Computed values

Ni substituting for Co in Co2In3 (space group P-3m1) (1 in 12) was studied in r²SCAN (remark: doubtful: the cells may differ in a second way, such as a distortion that only some of them made, so their differences needn't come from the stated change), where its cell parameter a equals 4.404 Å, its lattice parameter c equals 5.346 Å, its avg. dopant–NN distance (11 neighbors) equals 2.776 Å and its relative change in volume per atom equals 0.768 %.